First-principles data

[r2SCAN with spin–orbit coupling] Cd₂Ba₅Sb₄O₂ (space group C2/m) (remark: The undoped crystal's own electrons and holes change the coefficient by 10 μV/K or more up to 10¹⁸ per cm³ at 300 K, up to 10²⁰ at 600 K and up to 10²⁰ at 900 K, and the second set's often at heavier doping and lower temperature too. Those values, of which some even have their sign reversed, hang on the gap, and on giving electrons and holes the same relaxation time. r2SCAN usually makes a gap too narrow. HSE06 gives these bands a gap of 0.37 eV): Seebeck coefficient S (undoped, DOS scattering, 600 K) = -83 μV/K, Seebeck coefficient S (undoped, DOS scattering, 900 K) = -121 μV/K
[DFT-r2SCAN] Ca₂Rb₃Cl₂F₅ (space group I4/mmm): calcium electric field gradient (V_zz) = 0.99 ×10²¹ V/m², EFG asymmetry parameter η at the Ca site = 0.00, modulus of the calcium nuclear quadrupole coupling e²Qq/h = 0.976 MHz, highest NQR transition frequency for Ca = 0.209 MHz, chlorine electric field gradient (V_zz) = 1.70 ×10²¹ V/m², EFG asymmetry parameter η at the Cl site = 0.00